Simulation summary

r²SCAN+rVV10 gives Ac3 Al1 S6 in Cmc2$_1$ a unit cell volume of 1128 Å³ and a number of atoms in the cell of 40. PET-OMat-S (machine-learned potential) gives Ba1 Cd3 Zn1 in I4mm a unit cell volume (10 atoms) of 277.1 Å³. DFT-HSE06 gives Cd3 Hg1 Te4 in Fmm2 a unit cell volume of 1131 Å³, a number of formula units Z of 4 and a volume per atom of 35.34 Å³. DFT-PBE predicts that Zr6C2PN in R3 has a unit cell volume (hexagonal axes, 30 atoms) of 491.9 Å³ and a volume per atom of 16.40 Å³.